DFT results

* Y2NiZn16 in R3m: r2SCAN meta-GGA E above hull 25 meV per atom, atomisation energy per atom 2.20 eV atom⁻¹, electronic density of states at the Fermi level N(EF) 0.35 per eV per atom, bare linear specific-heat coefficient γb 16.0 mJ/(mol K²), D_calc 7.36 g/cc